Formula, System, Method, Remark, Result
R-3m As(0001) on Pm-3m SrTiO3(100), -, r2SCAN+rVV10 with HSE06 band edges, this method failed a lab check: a barrier's change between two metals on one substrate, Ec − EF at the interface 0.92 eV; EF − Ev at the interface 2.41 eV
amorphous Si0.8Ge0.2O1.71N0.19 on 4H-SiC, -, r2SCAN with hybrid band edges, a learned potential made the glass; this method failed a lab check: barrier for electrons, CBO (insulator minus the semiconductor) 1.833 eV
"Im-3m V(110) on Fd-3m MgSc2S4(100), fit 2", -, r2SCAN+rVV10 with HSE06 band edges, this method failed a lab check: a barrier's change between two metals on one substrate, Ec − EF at the interface 0.179 eV; EF − Ev at the interface 2.43 eV
amorphous MgZrO3 on Ge, -, r2SCAN with hybrid band edges, a learned potential made the glass; this method failed its lab check, CBO (insulator minus the semiconductor) 2.514 eV; VBO (barrier for holes from the semiconductor into the insulator) 2.831 eV
Ag3Sb on Si(110), -, r2SCAN with HSE06 band edges, this method failed its lab check, Ec − EF at the interface 0.72 eV; EF − Ev at the interface 0.40 eV
P in place of Si at the interface of TiN(111) on Si(111), 1.95×10¹⁴ per cm², r2SCAN meta-GGA, an idealized interface; this method failed its lab check, n-type Schottky barrier ΦBn 0.08 eV; hole Schottky barrier height 0.70 eV
Al0.6La0.4O1.5 on 4H-SiC, -, r2SCAN with hybrid band edges, a learned potential made the glass; this method failed a lab check: barrier for electrons, CBO (insulator minus the semiconductor) 1.008 eV
rhombohedral KErTe2(10-14) contacted by cubic TiW(110) [bcc (110)], -, r2SCAN+rVV10 with HSE06 band edges, this method failed a lab check: a barrier's change between two metals on one substrate; 4f levels left out, Ec − EF at the interface 0.17 eV; EF − Ev at the interface 1.48 eV
Dy0.9Al0.1O0.91N0.39 on GaN, -, r2SCAN with hybrid band edges, a learned potential made the glass; this method failed a lab check: barrier for electrons; 4f levels left out, CBO (insulator minus the semiconductor) 0.804 eV
Ti5Si3/ZnTe(001) stack, -, r2SCAN with HSE06 band edges, this method failed a lab check: a barrier's change between two contacts on one III–V crystal; this method failed a lab check: a barrier's change between two nitrides or other such compounds on Si or Ge, Ec − EF at the interface 1.32 eV; EF − Ev at the interface 0.64 eV
cubic La2Zr2O7(110) contacted by rhombohedral LaCuO3(10-14), -, r2SCAN+rVV10 with HSE06 band edges, this method failed a lab check: a barrier's change between two metals on one substrate, Ec − EF at the interface 4.29 eV; EF − Ev at the interface 1.26 eV
Ag(001)–Ga2O3(11−20) (corundum type) interface, -, r2SCAN+rVV10 with HSE06 band edges, -, Ec − EF at the interface 0.79 eV
NbSi2/4H-SiC(000-1) stack, -, r2SCAN with HSE06 band edges, this method failed its lab check, Ec − EF at the interface 1.27 eV; EF − Ev at the interface 1.87 eV
Pm-3m YZn(100) on I4/mmm K2HgO2(001), -, r2SCAN+rVV10 with HSE06 band edges, this method failed a lab check: a barrier's change between two metals on one substrate, Ec − EF at the interface 0.89 eV; EF − Ev at the interface 2.40 eV
Co(0001)–TiO2(001) (anatase type) interface, -, r2SCAN+rVV10 with HSE06 band edges, -, Ec − EF at the interface 0.33 eV
CuAu(101) on AlN(11−20) (wurtzite structure), -, r2SCAN+rVV10 with HSE06 band edges, -, Ec − EF at the interface 3.24 eV